When monoclinic PuK2O3 in C2/m, #12 is calculated with r²SCAN+U, the magnetic moment is 0.7 μB/atom.
We ran r²SCAN+rVV10 on tetragonal CBi2 in P4/mmm, #123 and found that its magnetic moment is 0.0 μB/atom.